Calculated properties

[PBEsol] rhombohedral NaGeAs (space group R3m): elastic stiffness constant C33 = 54.46 GPa, elastic stiffness constant C44 = 14.43 GPa, Voigt-Reuss-Hill Poisson ratio ν_VRH = 0.242, v_L (polycrystal) = 4.105 km/s, speed of sound (shear waves, polycrystal) = 2.395 km/s, θ_D from the mean sound velocity = 276.4 K
[r²SCAN+rVV10] monoclinic Pa2SCl8 (space group C2/m): in-plane electron effective mass = 10 m0, density of states effective mass for electrons = 16 m0, effective density of states in the conduction band at 300 K = 1.6e+21 per cm³, CB1–CB2 separation = 0.00 eV, hole effective mass m_h* = 3.1 m0, in-plane effective mass of holes = 2.1 m0
[r2SCAN] triclinic Rb2B10O14(OH)4·H2O (space group P-1): number of 4p electrons per rubidium atom in filled states = 6.0, centre of gravity of the occupied Rb 4p states with respect to the top of the valence band = -7.73 eV, number of 1s electrons per hydrogen atom in filled states = 0.4, centre of gravity of the occupied H 1s states with respect to the top of the valence band = -6.25 eV, number of 2p electrons per boron atom in filled states = 1.1, centre of gravity of the occupied B 2p states with respect to the top of the valence band = -4.64 eV
[r2SCAN] tetragonal CuPt4Mg3 (space group P4/mmm): ε′(633 nm) = -4.5, imaginary dielectric function ε_2(633 nm) = 18
[r²SCAN+rVV10] triclinic C24H16Cd2N14O6 (space group P-1): effective hole mass parallel to a = 0.80 m0, hole eff. mass (9° from c) = 30 m0
[r²SCAN and HSE06] monoclinic Pt2CuCa7O12 (space group C2): static ε_r = 14
[r²SCAN+rVV10] P6222 TaGe2(10-10) on Pm-3m ScF3(110) (remark: this method failed a lab check: work of separation): work of separation = 1.36 J/m2
[PBE0] C-type Y2O3, F atom occupying an O lattice site (F_O): transition level (+/-) above E_v = 5.47 eV
[r2SCAN] rhombohedral ZrLuN2(10-14) (space group R-3m): work function = 1.9 eV
[r²SCAN+U shifted to the HSE06 gap] monoclinic VZr2Ba3O9 (space group C2/m): principal refractive index at 589 nm (axis inclined 36° to c) = 2.14, refractive index n_b at 589 nm = 2.14, refractive index at 589 nm for light polarized at 37° to a = 2.20
[r²SCAN+U] Y2ZnMnO6 (space group P21/c): vibrational contribution to the free energy at 50 K = 64 meV/atom, vibrational contribution to the free energy at 100 K = 63 meV/atom, vibrational contribution to the free energy at 200 K = 55 meV/atom, vibrational contribution to the free energy at 298 K = 39 meV/atom, vibrational contribution to the free energy at 600 K = -46 meV/atom, vibrational contribution to the free energy at 1000 K = -214 meV/atom
[r²SCAN shifted to the HSE06 gap] orthorhombic CuErSrS3 (space group Cmcm) (remark: 4f levels left out): calculated E_onset − E_g = 0.72 eV, E_onset (direct absorption, α = 10/μm) = 4.08 eV, α_dir(589 nm) = 0.00 per μm, limiting efficiency of a 0.5-micrometre-thick solar cell based on the direct absorption spectrum = 4.7 %
[r²SCAN+SOC] monoclinic ordered Ta0.25Nb0.75Ga (space group Cm): formation energy from the elements = -0.4 eV per atom
[PBEsol] monoclinic Zn2YLaAs2O2 (space group P2_1/m), 2 + 2 superlattice: volume = 18 Å³ per atom
[r2SCAN] tetragonal BiAu4Pd4 (space group I4/mmm): ε′(633 nm) = -8.5, imaginary dielectric function ε_2(633 nm) = 19
[r2SCAN] rhombohedral Np3MgNa4N8 (space group R-3m): average electron effective mass = 3.80 m0
[LDA] Al4ZrHfO10 (space group Amm2) (remark: doubtful: it includes the strain energy of another functional's geometry): formation energy from the elements = -3.5 eV per atom
[r2SCAN] tetragonal CoFeHfSc (space group P4mm): absolute value of the nuclear quadrupole coupling constant of hafnium = 577 MHz, highest zero-field quadrupole resonance frequency of the Hf nuclei = 124 MHz, electric field gradient V_zz at Fe = 0.55 ×10²¹ V/m², asymmetry parameter of the electric field gradient at Fe = 0.00, electric field gradient V_zz at Co = -1.59 ×10²¹ V/m², asymmetry parameter of the electric field gradient at Co = 0.00
[r2SCAN] PtAuSn4 (space group P4/mmm): resistivity–mean free path product along the worst axis = 15.3 ×10⁻¹⁶ Ω m²
[r²SCAN+rVV10] orthorhombic IrCaBa2 (space group Immm): volume = 42 Å³ per atom
[r²SCAN+rVV10] monoclinic ZrGeF6 (space group P2/c): compression modulus = 44 GPa
[r²SCAN+rVV10] tetragonal Al4NiPtRu2 (space group P4mm): calculated band gap = 0.0 eV
[r2SCAN] Cu2MgO4 (space group I41/amd), at 300 K: v_median of heat carriers along the axis of largest κ = 3.4 km/s, median τ of heat-carrying phonons along the κ_max direction = 10 ps
[r2SCAN] Ti2PdAl3 (space group P63/mmc): reflectivity (450 nm) = 43 %, reflectivity (550 nm) = 54 %, reflectivity (633 nm) = 57 %, reflectivity (650 nm) = 56 %
[r2SCAN] rhombohedral CuPtBa6(2-1-16) (space group R-3): work function = 2.4 eV
[r2SCAN] cubic NpBaF6 (space group Fm-3m): magnetic moment = 0.4 μ_B/atom
[r2SCAN] monoclinic BiAg2YS4 (space group P2/m): Pugh's ductility index (B/G) = 3.91, v_l = 3.87 km/s, shear sound velocity = 1.69 km/s, v_m = 1.91 km/s, Debye temperature θ_D = 203 K, κ_min = 0.52 W m⁻¹ K⁻¹
[r²SCAN+rVV10 with HSE06 band edges] monoclinic HgMg2Te3 (space group Cc), Te antisite on the Hg site (Te_Hg): double donor level (2+/+) above E_v = 0.31 eV, double donor level (2+/+) below E_c = 1.76 eV, donor level (+/0) above E_v = 0.63 eV, donor ionization energy (+/0) = 1.45 eV, acceptor ionization energy (0/-) = 1.51 eV, acceptor level (0/-) below E_c = 0.56 eV
[r²SCAN+rVV10] monoclinic Pt2NbSe3 (space group P2_1/m): mean interband ε″ (800–2500 nm) = 15
[LAK] cubic ZrCu3LiTe4 (space group P-43m): photon energy at which the absorption coefficient reaches 10 μm⁻¹ = 2.215 eV, R(589 nm) = 34.22 %, real refractive index (589 nm) = 3.806, imaginary part of the refractive index at 589 nm = 0.218, real refractive index (193 nm) = 2.216, imaginary part of the refractive index at 193 nm = 1.756
[MACE-MPA-0 (machine-learned potential)] c-Na3SbS4: formation energy from the elements = -0.8 eV per atom
[r²SCAN+U] triclinic V3SnO8 (space group P1): rms vibrational amplitude of Sn in the a direction at 298 K = 0.057 Å, rms vibrational amplitude of Sn in the b direction at 298 K = 0.055 Å, rms thermal displacement of Sn atoms parallel to c at 298 K = 0.057 Å, rms vibrational amplitude of V in the a direction at 298 K = 0.059 Å, rms vibrational amplitude of V in the b direction at 298 K = 0.055 Å, rms thermal displacement of V atoms parallel to c at 298 K = 0.059 Å